First-principles data

HSE06 hybrid DFT predicts that orthorhombic CoMgSiO₄ [Pnma] has a sizes of the largest moments within atomic spheres (Co) of 2.63 μB.
HSE06 hybrid DFT predicts that BaBi3Fe3TiO12 [R3] has a sizes of the largest moments within atomic spheres (Fe) of 4.01 μB and a sizes of the largest moments within atomic spheres (O) of 0.12 μB.
HSE06 hybrid DFT predicts that orthorhombic PaCrO₄ [Pbcn] has a sizes of the largest moments within atomic spheres (Cr) of 2.43 μB.
HSE06 hybrid DFT gives tetragonal Ni₁₁Ge₂Se₄ [P4mm] a sizes of the largest moments within atomic spheres (Ni) of 0.97 μB and a sizes of the largest moments within atomic spheres (Se) of 0.13 μB.
HSE06 hybrid DFT gives monoclinic Cr₃NaO₈ [C2/m] a sizes of the largest moments within atomic spheres (Cr) of 2.37 μB.
HSE06 hybrid DFT predicts that monoclinic VCeNa₂F₈ [P2/m] has a sizes of the largest moments within atomic spheres (V) of 1.53 μB and a sizes of the largest moments within atomic spheres (Ce) of 0.94 μB.
HSE06 hybrid DFT predicts that monoclinic RuNiCa₂O₆ [C2/m] has a sizes of the largest moments within atomic spheres (Ni) of 1.69 μB, a sizes of the largest moments within atomic spheres (Ru) of 1.14 μB and a sizes of the largest moments within atomic spheres (O) of 0.13 μB.
HSE06 hybrid DFT predicts that triclinic VTlK₂Cl₆ [P1̄] has a sizes of the largest moments within atomic spheres (V) of 1.75 μB.